First-principles data

1. BaPtO3 (barium platinate) (P6_3cm): DFT-HSE06 calculated min. direct gap 3.76 eV